Simulation summary

Compound & Symmetry & Theory & Absorption of a small sphere in water (400 to 700 nm) [μm²/μm³] & Absorption of a small sphere in water (700 to 1350 nm) [μm²/μm³] \\
\hline
Bi2SnCd & #122 & r²SCAN+rVV10 & 12 & 5.9 \\
PdCoSc3 & #69 & r2SCAN & 15 & 6.2 \\
ZnCuYSi2 & #119 & r2SCAN & 13 & 5.8 \\
Fe3Si & #225 & r2SCAN & 14 & 6.9 \\
Sn2NiY & #71 & r2SCAN & 14 & 5.6 \\
Ga4In4Mg & #139 & r2SCAN & 3.0 & 0.87 \\
Pd5Cu2Te & I4/mmm & r2SCAN & 18 & 4.0 \\
Ga2Ti2Y & #139 & r2SCAN & 18 & 7.9 \\
ZnAg6 & #166 & r2SCAN & 52 & 0.47 \\
Au2ScLa3 & #72 & r2SCAN & 21 & 5.1 \\
Cu2Sr3Si3 & #63 & r2SCAN & 22 & 7.6 \\
GaRu3V2 & #123 & r2SCAN & 6.5 & 2.7 \\